compound  space group  theory  result
Fe4ZnZr  No. 216  r²SCAN  crystallographic density Dx 7.64 g/cm³
Cs2Mg24Te25  I-4m2  r2SCAN+rVV10  crystallographic density Dx 3.87 g/cm³; ΔE vs. competing phases 28 meV per atom; E_coh per atom 3.15 eV atom⁻¹
AlF7Sn2  No. 12  r²SCAN  crystallographic density Dx 4.24 g/cm³; E_coh per atom 4.58 eV atom⁻¹
DyNiZn  No. 62  r²SCAN  crystallographic density Dx 9.17 g/cm³; ΔE vs. competing phases -9 meV per atom; total DOS at the Fermi energy 0.54 per eV per atom